Computed values

r2SCAN+U and HSE06 gives orthorhombic BiCr2SbO8 (Cmmm, No. 65) an optical permittivity ε_opt of 5.08, an ionic dielectric constant ε_ion of 6.84, an index of refraction (n) of 2.25, a birefringence Δn of 0.196, a sub-bandgap reflectance of 0.148 and an αe of 18.6 Å³ per formula unit. HSE06 predicts that BaLaCrTiO6 (F-43m) has an optical permittivity ε_opt of 5.24, an index of refraction (n) of 2.29, a birefringence Δn of 0.000, a sub-bandgap reflectance of 0.153 and an αe of 17.1 Å³ per formula unit. HSE06 gives monoclinic Na3Ni(CO3)(PO4) (sodium nickel carbonophosphate) (P2_1/m, No. 11) an optical permittivity ε_opt of 2.51, an index of refraction (n) of 1.58, a birefringence Δn of 0.066, a sub-bandgap reflectance of 0.051 and an αe of 11.8 Å³ per formula unit. HSE06 predicts that spinel manganese thiochromite has an optical permittivity ε_opt of 7.38, an index of refraction (n) of 2.72, a birefringence Δn of 0.000, a sub-bandgap reflectance of 0.213 and an αe of 20.9 Å³ per formula unit. r2SCAN+U+rVV10 and HSE06 predicts that triclinic MnTa2F12 (P-1, No. 2) has an optical permittivity ε_opt of 2.22, an ionic dielectric constant ε_ion of 3.65, an index of refraction (n) of 1.49, a birefringence Δn of 0.009, a sub-bandgap reflectance of 0.039 and an αe of 14.1 Å³ per formula unit. HSE06+D3 gives cubic BAs (F-43m) an optical permittivity ε_opt of 8.82. HSE06 gives tetragonal Zn2VO4 (P4_122, No. 91) an optical permittivity ε_opt of 4.70, an index of refraction (n) of 2.17, a birefringence Δn of 0.041, a sub-bandgap reflectance of 0.136 and an αe of 9.74 Å³ per formula unit. HSE06 gives trigonal TaNbVO6 (P-31c, No. 163) an optical permittivity ε_opt of 7.25, an index of refraction (n) of 2.69, a birefringence Δn of 0.195, a sub-bandgap reflectance of 0.210 and an αe of 16.2 Å³ per formula unit.